compound & space group & theory & result \\
\hline
TiAuAl & P-6m2 & rev-vdW-DF2 & unit cell volume (3 atoms) 49.72 Å³ \\
Mo₃HSF₂₃ & #105 & optB86b-vdW & unit cell volume 949.8 Å³; number of formula units Z 2 \\
Au₂TaScCa & #119 & rSCAN & unit cell volume 229.8 Å³; number of formula units Z 2 \\
GaTi₂Si₃ & #51 & r2SCAN & unit cell volume (Z = 2) 175.2 Å³; volume per atom 14.60 Å³ \\
ZrSc₂BiO₄ & #123 & r2SCAN & unit cell volume (Z = 1) 117.8 Å³; volume per atom 14.73 Å³ \\
Mo₅WN₃ & #156 & PET-OMAD-S (machine-learned potential) & unit cell volume (9 atoms) 105.1 Å³ \\
Os₂LaSiP & #107 & optB86b-vdW & unit cell volume (10 atoms) 174.0 Å³; volume per atom 17.40 Å³ \\
c-Na₃PS₄ & - & PET-OMat-S+D3(BJ) (machine-learned potential) & unit cell volume (16 atoms) 322.2 Å³ \\